First-principles data

Cd<sub>4</sub>SrSe<sub>2</sub>S<sub>3</sub> (Immm) by DFT (PBEsol) -> volume of the unit cell (20 atoms) 440.8 Å³
RaBe2P2 (I4/mmm) by r2SCAN meta-GGA -> volume of the unit cell 189.2 Å³, number of formula units Z 2
Hf(TeO3)2 (P3) by DFT-LDA -> volume of the unit cell 126.1 Å³, number of atoms in the cell 9
NaKSbH (P3m1) by r2SCAN meta-GGA -> volume of the unit cell 117.0 Å³, number of atoms in the cell 4
rock-salt CdTe (Fm-3m) by CHGNet 0.3.0 (machine-learned potential) -> volume of the unit cell (Z = 4) 231.4 Å³
Na<sub>5</sub>Cl<sub>3</sub>Br<sub>2</sub> (C2/m) by DFT (PBEsol) -> volume of the unit cell 470.2 Å³, number of formula units Z 2
HfCuLa<sub>2</sub>S<sub>6</sub> (Fm-3m) by DFT (PBEsol) -> volume of the unit cell 839.8 Å³, number of formula units Z 4
NbHfSi<sub>2</sub>As<sub>2</sub> (P4mm) by rev-vdW-DF2 -> volume of the unit cell (Z = 1) 102.5 Å³, volume per atom 17.08 Å³
TiCl<sub>4</sub> (C2/c) by PET-OMat-S+D3(BJ) (machine-learned potential) -> volume of the unit cell (Z = 4) 494.3 Å³
Co<sub>2</sub>LaF<sub>7</sub> (P2<sub>1</sub>) by r²SCAN+U -> volume of the unit cell (40 atoms) 516.0 Å³
Al<sub>2</sub>Pt<sub>4</sub>MnV (P4mm) by DFT (PBEsol) -> volume of the unit cell (8 atoms) 113.8 Å³
NaSi (Fm-3m) by DFT (PBE) -> volume of the unit cell (Z = 4) 202.8 Å³
BeCsAs (C2/m) by PET-MAD-S 1.6 (machine-learned potential) -> volume of the unit cell (12 atoms) 352.2 Å³
beta-GaSe by CHGNet 0.3.0+D3(BJ) (machine-learned potential) -> volume of the unit cell (8 atoms) 190.7 Å³
Sc<sub>2</sub>O (P-3m1) by r2SCAN meta-GGA -> volume of the unit cell 46.20 Å³, number of formula units Z 1, volume per atom 15.40 Å³
Al<sub>3</sub>CuNiPt (P3m1) by SOGGA11 -> volume of the unit cell 82.16 Å³, number of formula units Z 1